{"compound": "MnRuSi(101̄1)", "space_group": "P6̄2m, no. 189", "method": "r2SCAN", "γ_surf [J/m²]": 2.11}
{"compound": "FeInO₄", "space_group": "I4₁md, no. 109", "method": "HSE12s", "calculated band gap [eV]": 0.40}
{"compound": "Ca₂SnN₂", "space_group": "Cmce, no. 64", "method": "r2SCAN", "percentage of solar radiation absorbed by an opaque slab [%]": 69, "VLT (10 nm film) [%]": 74, "bandwidth of hyperbolic dispersion [eV]": 1.19, "average interband ε₂ between 800 and 2500 nm": 1.7}
{"compound": "Ge₁₃C", "space_group": "I4̄m2, no. 119", "system": "+2% biaxial strain in the (001) plane", "method": "r2SCAN", "average volume per atom [A^3/atom]": 21.6}
{"compound": "KTlInTiCl6", "space_group": "R3", "system": "+1% biaxial strain in the (11-20) plane", "method": "HSE06", "net magnetization [μB/atom]": 0.10}
{"compound": "film of TaNi₂ (110) (I4/mmm) on LaRu₂ (100) (Fd3̄m)", "method": "r²SCAN+rVV10", "ideal work of separation [J/m²]": 3.69, "minimum distance across the interface d_min [Å]": 2.31, "work function of TaNi₂ minus that of LaRu₂ [eV]": 1.16}
{"compound": "NbFeC", "space_group": "P4/nmm, no. 129", "system": "double counting: fixed, bands: pbesol, kelvin: 600", "method": "PBEsol+DMFT at 600 K with a fixed double counting", "minimum of the magnetic-ion character at the VBM and at the CBM (DMFT, 0 if gapless or if the gap is set by a wide band) [%]": 0.00}
{"compound": "ZrCu", "space_group": "Pm-3m", "method": "r2SCAN", "first-neighbor distance r(Zr–Cu) [Å]": 2.83}
{"compound": "PbFCl-type NdSeF", "method": "r2SCAN", "electron eff. mass (ab plane) [m₀]": 0.30, "me*[001] [m₀]": 1.0}
{"compound": "BaPt3Ge2", "space_group": "C2/m", "method": "r2SCAN", "plasma frequency [eV]": 3.39, "RMS Fermi velocity [×10⁵ m/s]": 4.50, "figure of merit ρ0λ [×10⁻¹⁶ Ω m²]": 21.6, "ωp,min [eV]": 1.93, "largest principal plasma frequency [eV]": 4.22, "resistivity × MFP along the best axis [×10⁻¹⁶ Ω m²]": 14.7}
{"compound": "Ag₃NpI₂Cl₆", "space_group": "C2/m, no. 12", "method": "r²SCAN+rVV10", "cohesive energy per atom [eV atom⁻¹]": 3.24, "mass per unit volume [g/cm^3]": 5.11, "DFT+SOC formation energy [eV atom⁻¹]": -1.145}
{"compound": "beta-Sb₂O₃", "system": "S dopant on an O site, site 8e at 0.15 0.06 0.86", "method": "HSE06", "E(2+/0) - E_VBM [eV]": 0.66, "E_CBM - E(2+/0) [eV]": 2.53}